Calculated properties

Q: What does DFT (r2SCAN) give for LaScCu3 in Cmcm, orthorhombic?
A: The wavelength (dip in reflectance) is 450 nm and the reflectance (dip in reflectance) is 39 %.

Task: estimate the DFT (r2SCAN) result for GdIn in Pmmm, orthorhombic.
Answer: wavelength (dip in reflectance) 720 nm and reflectance (dip in reflectance) 48 %

Task: estimate the DFT (r2SCAN) result for TiMn2Co5 in I4/mmm.
Answer: wavelength (dip in reflectance) 520 nm and reflectance (dip in reflectance) 51 %

Task: estimate the DFT (r2SCAN) result for SrMgRhSn2 in P4/nmm, tetragonal.
Answer: wavelength (dip in reflectance) 400 nm and reflectance (dip in reflectance) 35 %

Q: What does DFT (r2SCAN) give for CsCl-type LaHg in Pm-3m, cubic?
A: The wavelength (dip in reflectance) is 700 nm and the reflectance (dip in reflectance) is 59 %.

Task: estimate the r2SCAN+rVV10 result for BiIn2SnSe4 in P2/m.
Answer: wavelength (dip in reflectance) 410 nm and reflectance (dip in reflectance) 51 %

Q: What does DFT (r2SCAN) give for Cu6GaSi in P-6m2, hexagonal?
A: The wavelength (dip in reflectance) is 580 nm and the reflectance (dip in reflectance) is 38 %.

Task: estimate the DFT (r2SCAN) result for Sc3Ru4In in R-3m, rhombohedral.
Answer: wavelength (dip in reflectance) 630 nm and reflectance (dip in reflectance) 35 %

Task: estimate the DFT (r2SCAN) result for B20 RhSi.
Answer: wavelength (dip in reflectance) 670 nm and reflectance (dip in reflectance) 35 %

Q: What does DFT (r2SCAN) give for Sr2Zn3In in Cm, monoclinic?
A: The wavelength (dip in reflectance) is 420 nm and the reflectance (dip in reflectance) is 46 %.

Task: estimate the DFT (r2SCAN) result for SrZn2Ge2 in P4/nmm, tetragonal.
Answer: wavelength (dip in reflectance) 710 nm and reflectance (dip in reflectance) 42 %

Task: estimate the DFT (r2SCAN) result for Ba7Ru4O15Cl2 in R-3m, rhombohedral.
Answer: wavelength (dip in reflectance) 690 nm and reflectance (dip in reflectance) 9 %

Q: What does DFT (r2SCAN) give for YCuZn4 in Pmma, orthorhombic?
A: The wavelength (dip in reflectance) is 560 nm and the reflectance (dip in reflectance) is 56 %.

Task: estimate the DFT (r2SCAN) result for YSc2Ga6 in P6/mmm.
Answer: wavelength (dip in reflectance) 620 nm and reflectance (dip in reflectance) 50 %

Task: estimate the DFT (r2SCAN) result for ordered YSn0.5Ge0.5 in P21/m, monoclinic.
Answer: wavelength (dip in reflectance) 720 nm and reflectance (dip in reflectance) 39 %

Q: What does DFT (r2SCAN) give for SrNiPdSb2 in P4/nmm, tetragonal?
A: The wavelength (dip in reflectance) is 440 nm and the reflectance (dip in reflectance) is 29 %.